Task: estimate the r²SCAN+rVV10 result for monoclinic Cu2K2RbCl6 [C2/m, #12].
Answer: calculated band gap of the insulating spin channel 4.13 eV

Task: estimate the r²SCAN result for Sr2Pd5Ag12 [R-3m].
Answer: reflectivity at 450 nm 47 %, reflectivity at 550 nm 55 %, reflectivity at 633 nm 61 % and reflectivity at 650 nm 63 %

Q: What does r²SCAN+D4 give for rhombohedral YNHCl [R-3m, #166]?
A: The volume is 16.2 Å³ per atom.

Task: estimate the MACE-MPA-0 (machine-learned potential) result for trigonal BiSnIn2Ag [P3m1, #156].
Answer: bulk elastic modulus 40 GPa

Task: estimate the r²SCAN result for cubic ZnPtRhTi [F-43m, #216] (remark: elastically unstable).
Answer: mass density 11.9 g/cm^3

Q: What does r²SCAN give for tetragonal Pd9Nb2Sc [P4/mmm, #123]?
A: The EFG tensor eigenvalue V_zz for Sc is 0.05 ×10²¹ V/m², the asymmetry parameter η of the Sc EFG tensor is 0.00, the magnitude of the Sc quadrupole coupling constant is 0.262 MHz, the highest-frequency Sc NQR line is 0.056 MHz, the EFG tensor eigenvalue V_zz for Nb is 1.27 ×10²¹ V/m² and the asymmetry parameter η of the Nb EFG tensor is 0.00.

Q: What does r²SCAN give for orthorhombic In4Pd5Sr2 [Fmmm, #69]?
A: The bare plasma frequency ω_pl is 3.26 eV, the rms band velocity at the Fermi level is 5.10 ×10⁵ m/s, the bulk resistivity × electron mean free path is 25.7 ×10⁻¹⁶ Ω m², the minimum plasma energy ħω_p is 2.70 eV, the ω_p,max is 4.08 eV and the resistivity × MFP along the best axis is 18.7 ×10⁻¹⁶ Ω m².

Task: estimate the r²SCAN result for tetragonal BiRuMg [P4/nmm, #129].
Answer: interband ε_2 at 3 eV 8.8 and interband ε_2 at 5 eV 8.6

Q: What does r²SCAN give for the tetragonal SnZn2Hf (110) surface [P4/mmm, #123]?
A: The surface energy is 1.06 J m-2.

Task: estimate the HSE result for trigonal CrCaLiF6 [P-31c, #163].
Answer: calculated bandgap 6.05 eV

Q: What does r²SCAN+rVV10 give for triclinic NaCmI4 [P-1, #2]?
A: The total magnetic moment is 0.00 μB per formula unit.

Q: What does HSE give for the Sb–vacancy pair (E center) in Ge-I?
A: The binding energy (Sb_Ge⁺ + V_Ge⁻ → (Sb_Ge-V_Ge)⁰, positive = bound) is 1.05 eV, the binding energy (Sb_Ge⁺ + V_Ge²⁻ → (Sb_Ge-V_Ge)⁻, positive = bound) is 1.18 eV, the binding energy (Sb_Ge⁺ + V_Ge³⁻ → (Sb_Ge-V_Ge)²⁻, positive = bound) is 1.41 eV and the binding energy (Sb_Ge⁺ + V_Ge⁴⁻ → (Sb_Ge-V_Ge)³⁻, positive = bound) is 1.57 eV.

Task: estimate the r²SCAN result for orthorhombic PtGeSe [Pca21, #29].
Answer: mean atoms-in-molecules (AIM) charge on Pt -0.44 e, mean atoms-in-molecules (AIM) charge on Ge 0.78 e and mean atoms-in-molecules (AIM) charge on Se -0.35 e

Task: estimate the r²SCAN result for amorphous Fe39B33Co28 (remark: a learned potential made the glass; this method failed its lab check).
Answer: phonon thermal conductivity at 300 K 0.88 W m-1 K-1

Q: What does r²SCAN+U give for triclinic Mn9Ca2O13 [P-1, #2]?
A: The elastic tensor component C24 is -4.4 GPa, the elastic tensor component C25 is 5.1 GPa, the elastic tensor component C26 is -22.3 GPa, the elastic tensor component C34 is 3.4 GPa, the elastic tensor component C35 is 10.2 GPa and the elastic tensor component C36 is -9.2 GPa.

Q: What does GGA-PBEsol give for orthorhombic ordered In0.6Ga0.4P [Imm2, #44]?
A: The lowest q = 0 optical phonon frequency ν_opt (minus sign if imaginary) is 58.98 cm^-1.

Task: estimate the GGA-PBEsol result for cubic ordered AlSb0.25As0.75 [P-43m, #215].
Answer: birefringence Δn (n_e − n_o) 0.000

Q: What does r²SCAN+U shifted to the HSE06 gap give for monoclinic CrMgF5 [C2/c, #15]?
A: The photon energy hν at the 1 per micron onset of direct absorption is 5.60 eV, the calculated energy difference ΔE (absorption onset minus band gap) is 0.76 eV, the photon energy hν at the 10 per micron onset of direct absorption is 8.36 eV, the direct optical absorption coefficient α at λ = 589 nm is 0.00 per μm and the ideal solar cell efficiency for a 0.5 μm thick absorber with direct absorption only is 0.0 %.

Q: What does r²SCAN+rVV10 give for GaGeBi2 [P-3m1]?
A: The net spin moment is 0.00 μB/atom.

Q: What does r²SCAN give for amorphous Si51Al39Ti10 oxide (remark: a learned potential made the glass)?
A: The formation energy is -2.987 eV per atom.

Q: What does r²SCAN+U give for tetragonal KMoO5PCl [P4/nmm, #129]?
A: The average volume of potassium atoms by Bader partitioning is 22.4 Å³, the average volume of molybdenum atoms by Bader partitioning is 10.0 Å³, the average volume of phosphorus atoms by Bader partitioning is 2.7 Å³, the average volume of oxygen atoms by Bader partitioning is 16.3 Å³ and the average volume of chlorine atoms by Bader partitioning is 34.6 Å³.

Q: What does HSE give for CoP2O6 [C2/c]?
A: The calculated direct gap E_g^dir is 4.89 eV.

Q: What does HSE06+SOC give for Si1−xGex (x = 0.53125)/Si1−xGex (x = 0.21875) grown on Ge(001)?
A: The conduction band offset of Si0.78125Ge0.21875 with respect to Si0.46875Ge0.53125 is -0.282 eV, the valence band offset of Si0.46875Ge0.53125 with respect to Si0.78125Ge0.21875 is 0.140 eV, the calculated energy gap of Si0.46875Ge0.53125 is 0.681 eV and the calculated energy gap of Si0.78125Ge0.21875 is 0.539 eV.

Q: What does r²SCAN give for monoclinic Bi2CaO4 [C2/m, #12]?
A: The volume is 17.3 Å³ per atom.

Task: estimate the r²SCAN+rVV10 result for monoclinic Bi2MgCa2 [P21/c, #14].
Answer: average volume of calcium atoms by Bader partitioning 16.3 Å³, average volume of magnesium atoms by Bader partitioning 7.9 Å³ and average volume of bismuth atoms by Bader partitioning 57.8 Å³

Q: What does r²SCAN give for the interface between Zr3In and a-ZrO2 (remark: a learned potential made the glass)?
A: The work function of the metal surface exposed by separating the interface is 3.505 eV and the unrelaxed work of adhesion is 3.570 J m-2.

Q: What does r²SCAN+rVV10 give for Pt(001) on TiN(001) (rock salt structure) (remark: this method failed its lab check)?
A: The interface separation energy is 3.11 J m-2, the metal–substrate work of adhesion W_a (not exceeding 2σ_metal) is 3.11 J m-2 and the equilibrium contact angle is 76 deg.

Q: What does r²SCAN+SOC give for rhombohedral Bi2S3 [R-3m, #166] (remark: The undoped crystal's own electrons and holes change the coefficient by 10 μV/K or more up to 10¹⁹ per cm³ at 600 K and up to 10²⁰ at 900 K, and the second set's often at heavier doping and lower temperature too. Those values, of which some even have their sign reversed, hang on the gap, and on giving electrons and holes the same relaxation time. r2SCAN usually makes a gap too narrow. HSE06 gives these bands a gap of 0.61 eV)?
A: The undoped Seebeck coefficient α at 300 K (scattering rate ∝ DOS) is -579 μV/K, the undoped Seebeck coefficient α at 600 K (scattering rate ∝ DOS) is -336 μV/K and the undoped Seebeck coefficient α at 900 K (scattering rate ∝ DOS) is -237 μV/K.

Q: What does HSE give for monoclinic Mo2HgCaO8 [P21/c, #14]?
A: The calculated bandgap is 4.09 eV.

Q: What does r²SCAN+rVV10 give for Cs5GeP3 [Pnma]?
A: The EFG tensor eigenvalue V_zz for Ge is 14.9 ×10²¹ V/m², the asymmetry parameter η of the Ge EFG tensor is 0.07, the magnitude of the Ge quadrupole coupling constant is 70.5 MHz and the highest-frequency Ge NQR line is 11.8 MHz.

Q: What does r²SCAN give for MgPd2Au [Fm-3m]?
A: The absorption cross section per particle volume (C_abs/V) for a small sphere immersed in water, 400 to 700 nm is 23 μm²/μm³ and the absorption cross section per particle volume (C_abs/V) for a small sphere immersed in water, 700 to 1350 nm is 4.8 μm²/μm³.

Q: What does DFT-LDA give for rhombohedral AlNiPtLa [R3m, #160]?
A: The N(E) within ~0.2 eV of E_F is 0.567 states/eV per atom and the average band velocity magnitude at E_F is 4.609 10⁵ m/s.